HfTaSe (P4/nmm) by rVV10 -> volume of the conventional unit cell 124.3 Å³, number of formula units Z 2
C40 TaSi2 (P6422) by SCAN+rVV10 -> volume of the conventional unit cell 128.1 Å³, number of formula units Z 3, volume per atom 14.23 Å³
Cd2Si2PSb3 (C2) by WC -> unit-cell volume 436.9 Å³, number of formula units Z 2, volume per atom 27.31 Å³
PuPb2NaO6 (R3) by r2SCAN+U -> conventional cell volume (hexagonal axes) 456.6 Å³, number of atoms in the cell 30
NbO2F (Cc) by SevenNet-0+D3(BJ) (machine-learned potential) -> unit cell volume (Z = 4) 240.8 Å³, volume per atom 15.05 Å³
LuB2C2 (P4/mbm) by DFT-r2SCAN -> unit cell volume (10 atoms) 97.23 Å³
Ru2BaO6 (Pbam) by DFT-r2SCAN -> cell volume (Z = 2) 231.0 Å³
TiAg2Al5 (I4/mmm) by DFT-HSE06 -> conventional cell volume (Z = 2) 258.5 Å³
GeSi2N4 (P2_1/m) by PET-OMAD-S (machine-learned potential) -> unit-cell volume 155.2 Å³, number of formula units Z 2, volume per atom 11.09 Å³
Zn2RuLa3 (P4/mmm) by DFT-PBEsol -> cell volume 144.0 Å³, number of atoms in the cell 6, volume per atom 24.01 Å³
NaCdI3 (C2/m) by SevenNet-0+D3(BJ) (machine-learned potential) -> unit cell volume 706.5 Å³, number of formula units Z 4
KAsSeS (Cc) by r2SCAN+rVV10 -> unit cell volume (16 atoms) 465.9 Å³
zirconium cobalt hydride (Cmcm) by DFT-r2SCAN -> unit-cell volume 159.8 Å³, number of formula units Z 4
ordered Hf0.5Zr0.5O2 (P-4m2) by PET-OMAD-S (machine-learned potential) -> unit cell volume (6 atoms) 65.87 Å³
Ga2InP2As (Imm2) by PET-OMAD-S (machine-learned potential) -> conventional cell volume 271.7 Å³, number of atoms in the cell 12, volume per atom 22.64 Å³
RuMoNb2 (Fm-3m) by MS2 -> unit cell volume 258.8 Å³, number of atoms in the cell 16
AgAuBr2 (C2/m) by r2SCAN+rVV10 -> unit-cell volume 216.1 Å³, number of formula units Z 2
bismuth oxide (R-3c) by r2SCAN+D4 -> volume of the unit cell (hexagonal axes, 30 atoms) 477.2 Å³, volume per atom 15.91 Å³
Ba2BrF3 (P-3m1) by r2SCAN+rVV10 -> cell volume (6 atoms) 128.9 Å³
Ga2PdCaGe (I4mm) by SOGGA11 -> unit cell volume (Z = 2) 204.6 Å³, volume per atom 20.46 Å³
Ga5AlP6 (Cm) by SevenNet-l3i5 (machine-learned potential) -> unit cell volume 501.2 Å³, number of formula units Z 2
CoP (Pnma) by RPBE -> unit cell volume (8 atoms) 93.52 Å³, volume per atom 11.69 Å³
Sn4MgSe5 (C2/m) by DFT-r2SCAN -> volume of the conventional unit cell (Z = 2) 525.9 Å³
KAsO2 (Pbcm) by DFT-r2SCAN -> cell volume 288.2 Å³, number of formula units Z 4